- As4Ba3Si2 in No. 15: r2SCAN+rVV10 unit cell volume (Z = 4) 1088 Å³, volume per atom 30.21 Å³
- double perovskite La2MgO6Ti: optB88-vdW unit cell volume (20 atoms) 246.6 Å³, volume per atom 12.33 Å³
- Ca2KN4Re in No. 31: r²SCAN unit cell volume 280.6 Å³, number of formula units Z 2, volume per atom 17.54 Å³
- Pd2YZr in No. 38: r²SCAN unit cell volume 163.8 Å³, number of formula units Z 2, volume per atom 20.48 Å³
- Ag2CuNbSe4 in No. 23: vdW-DF-cx unit cell volume 361.8 Å³, number of formula units Z 2, volume per atom 22.61 Å³
- Sn2Zn in No. 225: GGA-PBEsol unit cell volume 292.8 Å³, number of atoms in the cell 12
- BaHSiY in No. 187: GGA-PBE unit cell volume (4 atoms) 101.0 Å³
- YMn6Sn6 in P6/mmm: GGA-PBE unit cell volume 230.9 Å³, number of atoms in the cell 13
- CrB-type SiSr in No. 63: r2SCAN+rVV10 unit cell volume 219.0 Å³, number of atoms in the cell 8
- CuInO4Ti in No. 160: r²SCAN unit cell volume (hexagonal axes) 276.2 Å³, number of formula units Z 3
- HgO3Sb in No. 162: r2SCAN+rVV10 unit cell volume (10 atoms) 181.4 Å³
- CaCs2O8S2 in No. 166: MACE-MPA-0 (machine-learned potential) unit cell volume (hexagonal axes, 39 atoms) 646.4 Å³, volume per atom 16.57 Å³
- S5Se3Ta4 in No. 8: rVV10 unit cell volume (24 atoms) 510.2 Å³
- KLiTe in No. 194: DFT-LDA unit cell volume 170.3 Å³, number of formula units Z 2
- ZnGa2SnN4 in Pm: r²SCAN unit cell volume (Z = 1) 99.79 Å³
- MoSe3TeW in No. 156: rev-vdW-DF2 unit cell volume 133.6 Å³, number of formula units Z 1
- hexagonal CoNiP in P-62m: GGA-PBE unit cell volume 97.40 Å³, number of formula units Z 3
- AlIn2N5Sc2 in No. 160: PET-OMat-S (machine-learned potential) unit cell volume (hexagonal axes) 345.3 Å³, number of formula units Z 3
- AlLa2O6Ru in No. 14: r²SCAN unit cell volume 235.4 Å³, number of formula units Z 2, volume per atom 11.77 Å³
- Cd2La3O8Y in No. 38: MACE-MPA-0 (machine-learned potential) unit cell volume 442.6 Å³, number of formula units Z 2
- Al3BGa3Sb7 in No. 160: r²SCAN unit cell volume (hexagonal axes) 1163 Å³, number of atoms in the cell 42
- Hf2NbO8Zr in No. 115: GGA-PBE unit cell volume (12 atoms) 134.2 Å³, volume per atom 11.18 Å³
- CuAu-type BiLi: TPSS unit cell volume (2 atoms) 46.64 Å³
- BaPt2Ni in R-3m: HSE12s+SOC unit cell volume (hexagonal axes, Z = 3) 275.6 Å³